First-principles data

FePO4 (P63mc) by r2SCAN+U -> conventional cell volume 236.8 Å³, number of atoms in the cell 12
PtSeTe (P3m1) by DFT-PBE -> unit-cell volume (3 atoms) 70.01 Å³, volume per atom 23.34 Å³
Ta6FeP2 (P-62m) by TM -> cell volume (9 atoms) 139.2 Å³
Pd3NiSi8 (Pmmm) by DFT-PBE -> unit cell volume (Z = 1) 187.8 Å³
Zr2GeSiO8 (Cmmm) by DFT-PBEsol -> volume of the unit cell 256.9 Å³, number of formula units Z 2
Eu2BiSb2 (Immm) by DFT-PBEsol -> unit cell volume 298.0 Å³, number of atoms in the cell 10
Ir4Cu (I4/m) by DFT-PBEsol -> conventional cell volume (10 atoms) 136.0 Å³, volume per atom 13.60 Å³
FePd2PtNi4 (Pm) by DFT-r2SCAN -> volume of the unit cell 302.0 Å³, number of formula units Z 3
CuAg3Ga2Al2Te8 (C2) by DFT-HSE06 -> unit cell volume (32 atoms) 955.7 Å³, volume per atom 29.87 Å³
YIn3 (I4/mmm) by mBEEF -> unit cell volume 199.7 Å³, number of atoms in the cell 8, volume per atom 24.96 Å³
YSe (F-43m) by SCAN -> unit cell volume (Z = 4) 257.8 Å³
Lu2AgP2O (C2/m) by DFT-r2SCAN -> unit cell volume 424.9 Å³, number of atoms in the cell 24
InRhF6 (R-3) by DFT-r2SCAN -> unit cell volume (hexagonal axes, Z = 3) 313.7 Å³
Ag2TeF6 (P-31m) by DFT-HSE06 -> unit-cell volume (9 atoms) 152.5 Å³
Hf4AsC2S (P-6m2) by DFT-PBEsol -> unit cell volume 119.6 Å³, number of atoms in the cell 8
Ba2IrGa (R3m) by r2SCAN+rVV10 -> unit cell volume (hexagonal axes, 12 atoms) 434.8 Å³, volume per atom 36.23 Å³
MgPt2Si (Cmcm) by DFT-r2SCAN -> cell volume V (16 atoms) 246.4 Å³, volume per atom 15.40 Å³
PbAl2ZrO6 (R32) by DFT-PBE -> unit cell volume (hexagonal axes) 324.1 Å³, number of formula units Z 3
CdZnMoWO8 (P2) by DFT (LDA) -> volume of the unit cell 135.2 Å³, number of formula units Z 1
HgSbOSe (C2) by DFT-r2SCAN (remark: doubtful: this method may have relaxed the cell to another structure than the given one) -> conventional cell volume 372.2 Å³, number of formula units Z 4
KIO3 (P213) by r2SCAN+rVV10 -> unit cell volume (20 atoms) 381.2 Å³, volume per atom 19.06 Å³
Ni2PCl (P-4m2) by MACE-MPA-0 (machine-learned potential) -> cell volume V (Z = 1) 66.43 Å³, volume per atom 16.61 Å³
Cs3Ta2As4O12Cl (P21/c) by DFT-r2SCAN -> unit cell volume (44 atoms) 892.8 Å³
C11H9ClN2O2 (P-1) by r2SCAN+rVV10 -> cell volume (Z = 2) 506.0 Å³
MgZnO2 (I-42d) by DFT-r2SCAN -> unit-cell volume 188.9 Å³, number of atoms in the cell 16, volume per atom 11.81 Å³
TiAg2Cu3Al4 (Cm) by PET-OMat-S (machine-learned potential) -> cell volume V 310.4 Å³, number of formula units Z 2, volume per atom 15.52 Å³
Sc3Pd4 (R-3) by DFT-r2SCAN -> volume of the conventional unit cell (hexagonal axes, 42 atoms) 731.6 Å³, volume per atom 17.42 Å³
MgSiSb2 (Pna21) by TPSS -> conventional cell volume 492.8 Å³, number of atoms in the cell 16
ScCo2Sn (Pm-3m) by DFT (LDA) (remark: doubtful) -> volume of the unit cell 224.6 Å³, number of formula units Z 4
MgCdY6Si4 (P4/mmm) by HSE12 -> volume of the unit cell 279.9 Å³, number of formula units Z 1
LiVP2Se6 (C2) by DFT-r2SCAN -> unit-cell volume (Z = 2) 477.8 Å³
WReAl2B2 (Amm2) by DFT-r2SCAN -> conventional cell volume (12 atoms) 136.0 Å³